Simulation summary

Within r2SCAN with hybrid band edges, a-Al$_{2}$Hf$_{2}$O$_{7}$/GaSb (remark: a learned potential made the glass; this method failed its lab check) is found to have a conduction band offset (CBO, Al$_{2}$Hf$_{2}$O$_{7}$ minus GaSb) of 2.599 eV and a valence band offset (VBO, barrier for holes from GaSb into Al$_{2}$Hf$_{2}$O$_{7}$) of 3.527 eV. orthorhombic barium aluminum sulfide (BaAl$_{4}$S$_{7}$) [No. 31] was studied in r²SCAN, where its G equals 20.8 GPa, its Young's modulus (Y) equals 52.1 GPa, its lateral contraction ratio ν equals 0.25, its ρ$_{calc}$ equals 2.82 g/cm³, its B equals 35.1 GPa and its universal anisotropy index A^U equals 0.26. Within HSE06 + spin-orbit coupling, electrons in LiMg2Tl [Fm-3m] is found to have a peak relaxation-time-normalized power factor at 300 K of 2.9 ×10¹⁰ W/(m K² s), a peak relaxation-time-normalized power factor at 600 K of 10 ×10¹⁰ W/(m K² s) and a peak relaxation-time-normalized power factor at 900 K of 20 ×10¹⁰ W/(m K² s). trigonal lead promethium indium bromide (PbPmInBr$_{6}$) [No. 163] was studied in r2SCAN+rVV10, where its electric field gradient V$_{zz}$ at Pb equals 2.57 ×10²¹ V/m², its asymmetry parameter η of the Pb EFG tensor equals 0.00, its electric field gradient V$_{zz}$ at In equals 0.94 ×10²¹ V/m², its asymmetry parameter η of the In EFG tensor equals 0.00, its size of the In NMR quadrupolar coupling C$_{Q}$ equals 17.5 MHz and its highest-frequency In NQR line equals 2.92 MHz. Within r²SCAN, monoclinic PdPt$_{5}$Zn$_{6}$ intermetallic [No. 10] is found to have an ε$_{2}$^inter(0.5 eV) of 22, an ε$_{2}$^inter(0.75 eV) of 15, an ε$_{2}$^inter(1 eV) of 15, an ε$_{2}$^inter(1.25 eV) of 13, an ε$_{2}$^inter(1.5 eV) of 14 and an ε$_{2}$^inter(2 eV) of 14. monoclinic CdCu$_{2}$Te$_{3}$O$_{8}$Cl$_{2}$ [No. 13] was studied in r2SCAN+U+rVV10, where its minimum Te–O interatomic distance equals 1.88 angstrom, its minimum Cu–O interatomic distance equals 1.91 angstrom, its minimum Cd–O interatomic distance equals 2.30 angstrom and its minimum Cd–Cl interatomic distance equals 2.56 angstrom. Within r2SCAN+rVV10, the 119Sn Mössbauer spectrum of orthorhombic AuSn$_{2}$Bi intermetallic [No. 63] is found to have an average isomer shift relative to CaSnO$_{3}$ or SnO$_{2}$ of 2.43 mm/s. Within r2SCAN+rVV10, hexagonal ordered MoTe$_{1.5}$Se$_{0.5}$ [No. 187] is found to have a mean Mo on-site force constant of 282 N/m, a mean Te on-site force constant of 168 N/m and a mean Se on-site force constant of 160 N/m.